DFT results

triclinic C16H22Ce2O14P4 [P-1] by r2SCAN+rVV10 => energy separation to the next valence band of the same spin 0.00 eV, ΔE to VB top of opposite spin 2.38 eV
Cr2AlC(0001) (P63/mmc)/La4Ti3O12(0001) (R-3) interface by r2SCAN+rVV10 => minimum atom–atom distance between film and substrate 2.02 Å, interface dipole 2.57 eV
hexagonal HfPdIn [P-62m] by r²SCAN => shortest Pd–In distance 2.68 Å, shortest Hf–Pd distance 2.90 Å
LuCuS2 [P3m1] by r²SCAN => E_form -1.56 eV/atom
orthorhombic Mn2(SO3)(OH)2 [Pnma] by r2SCAN+U => mean Bader effective charge QB of Mn 1.58 e, mean Bader effective charge QB of H 0.56 e, mean Bader effective charge QB of S 2.61 e, mean Bader effective charge QB of O -1.38 e
tetragonal Mg5Al2Sn [I4/mcm] by r²SCAN => unscreened Drude plasma energy 5.24 eV, smallest eigenvalue of the unscreened plasma frequency tensor 4.99 eV, energy of the lowest plasmon mode 12.63 eV, −ε1/ε2 at 633 nm 0.89, solar absorptance at zero transmittance 22 %, T_vis of a 10 nm film 16 %
monoclinic BaMo3O10 [P21/c], molybdenum vacancy, site 4e at 0.28 0.14 0.6, in the growth that favours it most by r2SCAN with HSE06 band edges => formation energy (charge +2, Fermi level at VBM) 3.33 eV, formation energy (charge +1, Fermi level at VBM) 4.67 eV, formation energy (charge -1, Fermi level at VBM) 8.20 eV, formation energy (charge -2, Fermi level at VBM) 9.93 eV, formation energy (charge -3, Fermi level at VBM) 13.42 eV, formation energy (charge -4, Fermi level at VBM) 17.03 eV
tetragonal TiPt12In3 [P4/mmm] by r²SCAN => density of states at the Fermi level 0.68 per eV per atom
SrYO2I [I4mm] by HSE06 => lattice parameter a 4.100 Å, c-axis length 13.59 Å, volumetric mass density 4.876 g/cc, mean NN distance 2.539 Å, mean interatomic distance between iodine and its 22 nearest neighbouring atoms 3.954 Å
rhombohedral Ca2LaNbO6 [R3] by r²SCAN => lowest q = 0 optical phonon frequency ν_opt (minus sign if imaginary) 131.9 1/cm, average ε∞ 4.149, directionally averaged long-wavelength refractive index 2.037, linear birefringence (e-ray index minus o-ray index) -0.050
tetragonal RbCo2Se2 [I4/mmm] by PBEsol+SOC => net magnetization 0.34 μB per atom
orthorhombic NaAuThSe3 [Cmcm] by r2SCAN+rVV10 => shortest Au–Se distance 2.58 Å, shortest Th–Se distance 2.93 Å, shortest Na–Se distance 3.10 Å